Simulation summary

Formula	Space group	Method	Calculated band gap with spin-orbit coupling [eV]
RhV₃Ta₂	P6₃/mmc	DFT-r2SCAN	0.00